Calculated properties

CrPt5 in P4/mmm | r2SCAN meta-GGA (remark: another spin order may be lower) | total spin moment 2.35 μB/formula unit
KLuO4Zr in P-421m | r2SCAN meta-GGA | total spin moment 0.00 μB/formula unit